Compound & Symmetry & Functional & Result \\
\hline
Li2ZnSiSe4 & I-4, no. 82 & r2SCAN shifted to the HSE06 gap & refractive index at long wavelengths 2.27; electronic permittivity 5.14; refractive index at 589 nm 2.37; birefringence at long wavelengths 0.019; birefringence at 589 nm 0.030; Abbe number 16 \\
Sr2LaPaBi4 & P2/m, no. 10 & r2SCAN+rVV10 shifted to the HSE06 gap & refractive index at long wavelengths 4.11; electronic permittivity 16.9; refractive index at 589 nm 3.35; birefringence at long wavelengths 0.418; birefringence at 589 nm 0.337; onset of direct absorption at 1 per μm 0.56 eV \\